{"formula": "Hg2SiS4", "sg": "I-42m", "xc": "r2SCAN+rVV10 shifted to the HSE06 gap", "static index of refraction (electronic only)": 2.49, "ε_inf": 6.22, "RI at 589 nm": 2.71, "long-wavelength birefringence": 0.029, "birefringence value (Δn) at λ = 589 nm": 0.046, "threshold energy for direct absorption of 1 per micrometer [eV]": 2.42}
{"formula": "Ba2SrWO6", "sg": "#148", "case": "self-trapped electron", "xc": "r2SCAN meta-GGA", "self-trapping energy [eV]": 0.29, "energy level below the conduction band minimum [eV]": 1.21, "structural distortion energy ΔE_dist [eV]": 0.92}